Simulation summary

Formula & Symmetry & Theory & Result \\
\hline
Ce$_{2}$CoSi$_{3}$ & P6/mmm & r2SCAN & per-atom electron population of the occupied Si(3p) states 2.8; DOS-weighted average of E − E$_{F}$ over occupied Si 3p states -3.05 eV \\
N$_{2}$Ra$_{2}$Zn & I4/mmm & r2SCAN & per-atom electron population of the occupied Zn(3d) states 9.9; centroid of the occupied Zn 3d PDOS (E$_{VBM}$ = 0) -6.99 eV; per-atom electron population of the occupied N(2p) states 4.8; centroid of the occupied N 2p PDOS (E$_{VBM}$ = 0) -1.64 eV \\
GaMg$_{3}$Zn$_{3}$ & C2/m & r2SCAN & per-atom electron population of the occupied Zn(3d) states 10; DOS-weighted average of E − E$_{F}$ over occupied Zn 3d states -7.75 eV; per-atom electron population of the occupied Ga(4s) states 1.6; DOS-weighted average of E − E$_{F}$ over occupied Ga 4s states -6.63 eV; per-atom electron population of the occupied Ga(4p) states 3.5; DOS-weighted average of E − E$_{F}$ over occupied Ga 4p states -3.25 eV \\
Ga$_{2}$GeV$_{5}$ & I4/mcm & r2SCAN & per-atom electron population of the occupied Ge(4s) states 1.4; DOS-weighted average of E − E$_{F}$ over occupied Ge 4s states -9.63 eV; per-atom electron population of the occupied Ge(4p) states 3.2; DOS-weighted average of E − E$_{F}$ over occupied Ge 4p states -3.63 eV \\
BiFe$_{2}$GaO$_{6}$ & C2/c & r2SCAN+U & per-atom electron population of the occupied Ga(4s) states 0.5; centroid of the occupied Ga 4s PDOS (E$_{VBM}$ = 0) -5.90 eV; per-atom electron population of the occupied Ga(4p) states 0.7; centroid of the occupied Ga 4p PDOS (E$_{VBM}$ = 0) -3.87 eV; per-atom electron population of the occupied O(2p) states 5.1; centroid of the occupied O 2p PDOS (E$_{VBM}$ = 0) -2.80 eV \\
Cr$_{4}$Mo$_{5}$V & P4/mmm & r2SCAN & per-atom electron population of the occupied V(3d) states 3.9; DOS-weighted average of E − E$_{F}$ over occupied V 3d states -1.82 eV; per-atom electron population of the occupied Mo(4d) states 5.2; DOS-weighted average of E − E$_{F}$ over occupied Mo 4d states -2.79 eV; per-atom electron population of the occupied Cr(3d) states 5.1; DOS-weighted average of E − E$_{F}$ over occupied Cr 3d states -2.22 eV \\
CrNiPd$_{2}$ & P4/mmm & r2SCAN & per-atom electron population of the occupied Cr(3d) states 4.9; DOS-weighted average of E − E$_{F}$ over occupied Cr 3d states -2.02 eV; per-atom electron population of the occupied Ni(3d) states 8.8; DOS-weighted average of E − E$_{F}$ over occupied Ni 3d states -1.62 eV; per-atom electron population of the occupied Pd(4d) states 9.3; DOS-weighted average of E − E$_{F}$ over occupied Pd 4d states -3.31 eV \\
Ac$_{2}$I$_{2}$S & R$\bar{3}$m & r2SCAN+rVV10 & per-atom electron population of the occupied Ac(6d) states 2.1; per-atom electron population of the occupied Ac(5f) states 0.3; DOS-weighted average of E − E$_{F}$ over occupied Ac 5f states -3.94 eV; per-atom electron population of the occupied S(3p) states 4.4; DOS-weighted average of E − E$_{F}$ over occupied S 3p states -5.12 eV; per-atom electron population of the occupied I(5p) states 5.1 \\